LiBC3 (Pmma) was studied in DFT (r2SCAN), where its total spin moment equals 0.00 μB per formula unit.
Within optB86b-vdW, Ba3IrAu (P21/m) is found to have a magnetic moment of 0.00 μB/formula unit.
Within DFT (r2SCAN), NaHgAs (P63/mmc) is found to have a magnetic moment of 0.00 μB/formula unit.
Within HSE06+D3(BJ), V4S5Se2Te (P3m1) (remark: another spin order may be lower) is found to have a total magnetic moment per formula unit of 4.20 μ_B.
Sr2Ni5Zn5 (Cmmm) was studied in DFT (r2SCAN), where its net magnetic moment equals 0.00 μB per formula unit.
Within DFT (r2SCAN), Cs2ScTa3O10 (Cm) is found to have a magnetic moment of 0.00 μB/formula unit.
MgMnSi (Pnma) was studied in DFT (r2SCAN), where its total magnetic moment equals 0.00 μB/formula unit.
Within DFT (r2SCAN), Sc3B4S (R-3m) is found to have a total spin moment per formula unit of 0.00 μB.
KHoS2 (R-3m) was studied in r²SCAN+rVV10 (remark: 4f moments left out), where its total spin moment per formula unit equals 0.00 μB.
CoPd6Ag (P4/mmm) was studied in DFT (r2SCAN), where its magnetic moment equals 0.00 μB/formula unit.
TaNi4Al3 (Im-3m) was studied in DFT (r2SCAN), where its total magnetic moment per formula unit equals 0.00 μ_B.
Within DFT (r2SCAN), InAl2N3 (P63mc) is found to have a total magnetic moment of 0.00 μB per formula unit.
Within r²SCAN+U, Ca2FeO4 (Pnma) is found to have a total spin moment per formula unit of 4.00 μB.
Within DFT (r2SCAN), Zn4BeO5 (Imm2) is found to have a magnetic moment per formula unit of 0.00 μB.
W4CrMoN6 (P1) was studied in hybrid DFT (HSE06) (remark: another spin order may be lower), where its magnetic moment per formula unit equals 3.36 μB.
Within r²SCAN+SOC, Fe2Au6Ni (C2/m) (remark: another spin order may be lower) is found to have a magnetic moment of 7.32 μB per formula unit.